We ran r2SCAN, with polar phonons by Feynman's polaron on rhombohedral BiAlO3 and found that its mass of the electrons' large polaron is 0.509 mₑ. We ran r2SCAN, with polar phonons by Feynman's polaron on the barium calcium zinc phosphide BaCaZnP2 (Cmc21) and found that its mass of the electrons' large polaron is 0.391 mₑ. We ran r2SCAN, with polar phonons by Feynman's polaron on anatase titanium dioxide and found that its mass of the electrons' large polaron is 0.865 mₑ and its mass of the holes' large polaron is 2.728 mₑ. When the cesium bismuth oxide CsBiO2 (C2/c) is calculated with r2SCAN, with polar phonons by Feynman's polaron, the mass of the electrons' large polaron is 2.045 mₑ. When MgPoF6 (R-3) is calculated with r2SCAN meta-GGA, the mass of the electrons' large polaron is 4.308 mₑ, the Fröhlich coupling α of the electrons is 4.88, the binding of the electrons' large polaron is 294.7 meV, the Fröhlich coupling α of the holes is 13.95, the mean energy of the longitudinal polar phonons is 56 meV and the electronic permittivity behind the polarons is 2.34. When Na2PbO3 (C2/m) is calculated with r2SCAN, with polar phonons by Feynman's polaron, the mass of the electrons' large polaron is 0.433 mₑ. We ran r2SCAN, with polar phonons by Feynman's polaron on the lutetium bismuth gold oxide LuBi2AuO4 (P4/mmm) and found that its mass of the electrons' large polaron is 0.564 mₑ and its mass of the holes' large polaron is 0.268 mₑ. When NaScCr2O8 (I-4m2) is calculated with r2SCAN, with polar phonons by Feynman's polaron, the mass of the electrons' large polaron is 1.986 mₑ.